{"formula": "chalcopyrite copper indium selenide", "sg": "I-42d", "case": "+1.6% uniaxial strain along [110]", "experiment": "unstrained CuInSe2 (I-42d): thermal conductivity 3.7 W/(m K) (298 K), thermal conductivity 0.086 W/(cm K) (273 K)", "xc": "PET-MAD-S 1.6 (machine-learned potential)", "direction-averaged lattice contribution to the thermal conductivity at room temperature [W/m·K]": 5.901, "basal-plane (⊥ c) lattice thermal conductivity at room temperature [W/m·K]": 5.811, "κph ∥ c at room temperature [W/m·K]": 6.081, "average lattice thermal conductivity of the isotopically pure crystal at room temperature [W/m·K]": 5.932}
{"formula": "MgZnO2", "sg": "P63mc", "case": "at 9 GPa", "xc": "PET-MAD-S 1.6 (machine-learned potential)", "direction-averaged lattice contribution to the thermal conductivity at room temperature [W/m·K]": 37.11, "basal-plane (⊥ c) lattice thermal conductivity at room temperature [W/m·K]": 43.37, "κph ∥ c at room temperature [W/m·K]": 24.57, "average lattice thermal conductivity of the isotopically pure crystal at room temperature [W/m·K]": 40.92}
{"formula": "cubic Li2SiZn", "sg": "F-43m", "xc": "PBEsol", "remark": "doubtful: two programs disagree under PBEsol", "direction-averaged lattice contribution to the thermal conductivity at room temperature [W/m·K]": 5.046, "average lattice thermal conductivity of the isotopically pure crystal at room temperature [W/m·K]": 5.155}
{"formula": "orthorhombic InLiMgO3", "sg": "Imm2", "xc": "r2SCAN", "direction-averaged lattice contribution to the thermal conductivity at room temperature [W/m·K]": 7.848, "average lattice thermal conductivity of the isotopically pure crystal at room temperature [W/m·K]": 7.868}
{"formula": "monoclinic ordered Hf0.75Zr0.25S2", "sg": "C2/m", "xc": "PET-OMAD-S+D3(BJ) (machine-learned potential)", "direction-averaged lattice contribution to the thermal conductivity at room temperature [W/m·K]": 3.340, "average lattice thermal conductivity of the isotopically pure crystal at room temperature [W/m·K]": 3.355}
{"formula": "wurtzite AlAs", "sg": "P63mc", "experiment": "AlAs (F-43m): thermal conductivity 0.8 W/(cm K), or 80 W/(m K) (300 K); AlAs (zincblende, F-43m): thermal conductivity 91 W/(m K) (298 K), thermal conductivity 0.8 W/(cm K)", "xc": "r2SCAN", "direction-averaged lattice contribution to the thermal conductivity at room temperature [W/m·K]": 89.76, "basal-plane (⊥ c) lattice thermal conductivity at room temperature [W/m·K]": 89.75, "κph ∥ c at room temperature [W/m·K]": 89.80, "average lattice thermal conductivity of the isotopically pure crystal at room temperature [W/m·K]": 89.76}